Calculated properties

[r2SCAN] Mg2La2Ag3AuGa2 [C2]: unit cell volume = 445.2 Å³, number of atoms in the cell = 20
[GFN1-xTB (tight binding)] tin germanide (Sn3Ge) [P-4m2, No. 115]: volume of the unit cell = 124.2 Å³, number of formula units Z = 1
[PBEsol] Ti-Mo-Ru compound TiMoRu6 [P4/mmm, No. 123]: unit cell volume (Z = 1) = 110.5 Å³
[MACE-MPA-0 (machine-learned potential)] Co-Fe-In compound Co2FeIn [P4/mmm, No. 123]: conventional cell volume = 53.92 Å³, number of atoms in the cell = 4
[r2SCAN] sodium lithium oxide (NaLiO) [P63/mmc, No. 194]: cell volume = 61.98 Å³, number of formula units Z = 2
[HISS] Si7Ge9 [P3m1, No. 156]: cell volume = 339.4 Å³, number of formula units Z = 1
[r2SCAN] ordered RbLiTe0.5Se0.5 [Imma, No. 74]: unit cell volume = 713.6 Å³, number of atoms in the cell = 24
[PET-OMat-S (machine-learned potential)] Be-Cu compound BeCu2 [Fd-3m, No. 227]: unit cell volume = 288.9 Å³, number of atoms in the cell = 24, volume per atom = 12.04 Å³
[PBEsol] silver copper selenide (Ag3CuSe2) [Ibam, No. 72] (remark: doubtful: it relaxed to a cell whose proportions differ from the given one's by over 8%): unit cell volume = 443.6 Å³, number of formula units Z = 4
[r2SCAN] lead titanium technetium oxide (Pb2TiTcO6) [R-3, No. 148]: cell volume V (hexagonal axes, 30 atoms) = 372.6 Å³
[r2SCAN+rVV10] La-Co-Bi compound La4CoBi2 [I4/mmm, No. 139]: unit-cell volume (14 atoms) = 443.5 Å³
[LAK] CsBe4P2As [P4/mmm]: volume of the conventional unit cell (8 atoms) = 144.4 Å³